formula, method, Fröhlich coupling constant for electrons, Fröhlich polaron binding energy for electrons [meV], Fröhlich polaron mass for electrons [m_0], Fröhlich hole–LO-phonon coupling constant α, hole Fröhlich polaron binding energy E_pol [meV]
cadmium thiogallate (CdGa2S4), r2SCAN, 0.70, 25.3, 0.267, 1.81, 66.2